{"compound": "KSc2F7", "space_group": "#65", "method": "r2SCAN", "bulk modulus B [GPa]": 80.7}